monoclinic SrV2MoO8 (C2/m, #12), -0.75% biaxial strain in the (010) plane by r2SCAN -> cell parameter a 9.533 Å, b-axis lattice constant 5.583 Å, cell length c 6.708 Å, volumetric mass density 3.846 g/cc, mean distance to the closest neighbouring atom 1.805 Å, shortest Mo–neighbor distance in the first coordination shell 1.964 Å
rhombohedral RbKCl2F12 (R-3, #148) by HSE06 -> cell parameter a 7.658 Å, cell length c 14.80 Å, volumetric mass density 2.807 g/cc, mean distance to the closest neighbouring atom 1.923 Å, shortest F–neighbor distance in the first coordination shell 1.771 Å, distance from fluorine to the furthest atom in its first coordination sphere 1.772 Å